Calculated properties

r2SCAN meta-GGA run on MnNi2Pd8 (C2/m, No. 12) finished: magnetisation = 0.64 T, spin polarisation at Fermi level = -69 %